Simulation summary

Calculations on the Ga_Al-C_N associate in wurtzite aluminium nitride (P6_3mc, hexagonal) with PBE0 yield a (+/0) donor level above the valence band of 1.07 eV and a (0/-) acceptor level above the valence band of 2.03 eV. With r2SCAN+rVV10 with HSE06 band edges, we obtain for erbium incorporated on the silver sublattice in AgInSeS (Cc, #9) (remark: further charges may be stable; 4f levels left out) a (2+/+) double donor level above the valence band of 1.16 eV, a (2+/+) double donor level below the conduction band of 0.06 eV, a (+/0) donor level above the valence band of 1.21 eV and a (+/0) donor level below the conduction band of 0.01 eV. Calculations on a Vac_O center in orthorhombic lanthanum yttriate (Pnma, orthorhombic) (Wyckoff 8d, x = 0.19, y = 0.57, z = 0.69) with DD-RSH-CAM (remark: further charges may be stable) yield a (-/2-) double acceptor level above the valence band of 6.44 eV and a (-/2-) double acceptor level below the conduction band of 1.19 eV. With r2SCAN with HSE06 band edges, we obtain for a S_Cd center in BeCd3S4 (I-42m, tetragonal) (on the 2a site, fractional coordinates 0, 0, 0) (remark: further charges may be stable) a (-/2-) double acceptor level above the valence band of 2.01 eV and a (-/2-) double acceptor level below the conduction band of 0.70 eV. With r2SCAN+rVV10 with HSE06 band edges, we obtain for a Vac_Se center in Bi3SbSe6 (P2_1/m, monoclinic) (2e site (0.03, 0.25, 0.89)) (remark: further charges may be stable) a (2+/0) transition level above the valence band of 0.82 eV and a (2+/0) transition level below the conduction band of 0.34 eV. With r2SCAN with HSE06 band edges, we obtain for O vacancy in Sr2ZnMoO6 (I4/m) (site 8h at 0.22 0.3 0) (remark: further charges may be stable) a (2+/+) double donor level above the valence band of 2.75 eV and a (2+/+) double donor level below the conduction band of 0.89 eV. Calculations on an O_As center in Ga2SbAs (I-42d, tetragonal) with r2SCAN+rVV10 with HSE06 band edges yield a (+/-) transition level above the valence band of 0.33 eV and a (+/-) transition level below the conduction band of 0.74 eV. With DFT-HSE06, we obtain for a Se_Cd center in Cd4MgSe5 (I-4, tetragonal) a (2+/+) double donor level above the valence band of 0.31 eV, a (2+/+) double donor level below the conduction band of 1.63 eV, a (+/0) donor level above the valence band of 0.59 eV, a (+/0) donor level below the conduction band of 1.34 eV, a (0/-) acceptor level above the valence band of 1.78 eV and a (0/-) acceptor level below the conduction band of 0.16 eV.